Simulation summary

Formula, Space group, Functional, Remark, Result
NiCo6Ag, P4/mmm, HSE, doubtful: the cell isn't fully relaxed, volume of the conventional unit cell 102.6 Å³; number of formula units Z 1; volume per atom 12.83 Å³
ZnLuGaSe2STe, "P1, no. 1", PET-MAD-S 1.6 (machine-learned potential), -, volume of the conventional unit cell 189.5 Å³; number of atoms in the cell 7
Al2AsP, "I-42d, no. 122", r²SCAN, -, volume of the conventional unit cell 346.9 Å³; number of formula units Z 4
BaPbAc2Ni2Ru2O12, "R-3, no. 148", r²SCAN, -, "volume of the conventional unit cell (hexagonal axes, 120 atoms) 1517 Å³; volume per atom 12.64 Å³"
MnFe6, "C2/m, no. 12", MEAM (force field), -, volume of the conventional unit cell 166.0 Å³; number of atoms in the cell 14
cubic perovskite strontium metasilicate, -, HSE, -, volume of the conventional unit cell (5 atoms) 48.58 Å³; volume per atom 9.717 Å³
TiVAl2, P4/mmm, HSE, -, volume of the conventional unit cell (4 atoms) 59.93 Å³
ScAl4N5, I4/m, GGA-PBEsol, -, volume of the conventional unit cell 178.7 Å³; number of formula units Z 2
W10CuAg, "Immm, no. 71", GGA-PBEsol, -, volume of the conventional unit cell 374.0 Å³; number of atoms in the cell 24
ZrPo3Cl6, P2, HSE06+D3, -, volume of the conventional unit cell 300.1 Å³; number of atoms in the cell 10
h-yttrium orthoferrite, "P6_3cm, no. 185", r²SCAN+U, -, volume of the conventional unit cell 375.6 Å³; number of formula units Z 6; volume per atom 12.52 Å³
SnPbSi2O8, "C2/m, no. 12", GGA-PBEsol, -, volume of the conventional unit cell 248.2 Å³; number of formula units Z 2; volume per atom 10.34 Å³
YTeF, P-6m2, GGA-PBEsol, -, volume of the conventional unit cell 60.91 Å³; number of atoms in the cell 3
FeCuPt3Pd4, "Fmm2, no. 42", SevenNet-0 (machine-learned potential), -, volume of the conventional unit cell (36 atoms) 532.1 Å³
TaRuIrGa, "I-4m2, no. 119", r²SCAN, -, volume of the conventional unit cell 118.7 Å³; number of atoms in the cell 8
KTlFe2Br8, P-1, r²SCAN+U+rVV10, -, volume of the conventional unit cell 420.5 Å³; number of formula units Z 1
Be15FeS16, "I-43m, no. 217", r²SCAN, -, volume of the conventional unit cell 946.6 Å³; number of atoms in the cell 64; volume per atom 14.79 Å³
ZnAgRhH6, "F-43m, no. 216", GGA-PBEsol, -, volume of the conventional unit cell (Z = 4) 285.9 Å³; volume per atom 7.941 Å³
Li2TaNbO6, "R3, no. 146", MACE-MPA-0+D3(BJ) (machine-learned potential), -, "volume of the conventional unit cell (hexagonal axes, 30 atoms) 319.6 Å³"
Pb2TiNbO6, "P4/mmm, no. 123", DFT-LDA, -, volume of the conventional unit cell (10 atoms) 123.4 Å³
MgCdS2, "P3m1, no. 156", GGA-PBEsol, -, volume of the conventional unit cell (4 atoms) 94.65 Å³; volume per atom 23.66 Å³
Pb3SnCd2S6, "P-3m1, no. 164", MACE-MPA-0 (machine-learned potential), -, volume of the conventional unit cell 587.4 Å³; number of formula units Z 2
LuFe2, P63/mmc, r²SCAN, -, volume of the conventional unit cell (12 atoms) 189.2 Å³
TiSe, Pm-3m, GGA-PBEsol, -, volume of the conventional unit cell (Z = 1) 31.43 Å³; volume per atom 15.71 Å³
KV2(PO4)3, Cc, r²SCAN+U, -, volume of the conventional unit cell 919.4 Å³; number of atoms in the cell 72
RbKNaP, "P6_3mc, no. 186", HSE, -, volume of the conventional unit cell (8 atoms) 259.8 Å³
ThRh3B2, P6/mmm, r²SCAN+rVV10, -, volume of the conventional unit cell 81.12 Å³; number of atoms in the cell 6
Ca2TaTe4, "Pbam, no. 55", r²SCAN, -, volume of the conventional unit cell 867.7 Å³; number of atoms in the cell 28
VMnGaC, "P6_3mc, no. 186", GGA-PBEsol, -, volume of the conventional unit cell (8 atoms) 89.70 Å³
RaAl2As2O7, "R32, no. 155", r²SCAN, -, "volume of the conventional unit cell (hexagonal axes, 36 atoms) 607.7 Å³; volume per atom 16.88 Å³"
BiTaCl8, "C2/c, no. 15", rev-vdW-DF2, -, volume of the conventional unit cell 1249 Å³; number of atoms in the cell 40
FeSi-type ruthenium monosilicide, "P2_13, no. 198", SevenNet-0 (machine-learned potential), -, volume of the conventional unit cell 103.7 Å³; number of atoms in the cell 8